* magnesium palladium platinum oxide MgPd₂PtO₆ in Cmmm, No. 65, substitutional Al on the Mg site (AlMg), in equilibrium with the host's decomposition products: r2SCAN with HSE06 band edges defect formation energy E^f for a mid-gap Fermi level 1.99 eV
* lanthanum copper gallium selenide La₂CuGaSe₅ in Cmc2₁, No. 36, substitutional Zr on the La site (ZrLa), 4a position (0, 0.12, 0), optimal growth conditions for forming this defect: r2SCAN+rVV10 with HSE06 band edges (remark: further charges may be stable) defect formation energy E^f for a mid-gap Fermi level 1.31 eV
* FK₃O₄Se in I4/mcm, No. 140, substitutional Ba on the K site (BaK), 4a position (0, 0, 0.25), optimal growth conditions for forming this defect: r2SCAN with HSE06 band edges (remark: further charges may be stable) defect formation energy E^f for a mid-gap Fermi level -0.49 eV
* HgCdTe2 in P3m1, interstitial Cd, in the growth that favours it most: r2SCAN+rVV10 with HSE06 band edges (remark: further charges may be stable) defect formation energy E^f for a mid-gap Fermi level 1.09 eV